crystal	space group	theory	Pugh's ratio B/G	P-wave velocity V_P [km/s]	transverse elastic wave velocity v_t [km/s]	mean sound speed [km/s]	Θ_D [K]	κ_min [W/(m K)]
SrHfSi2O7	P21/c, monoclinic	r²SCAN	1.93	6.16	3.41	3.80	478	1.3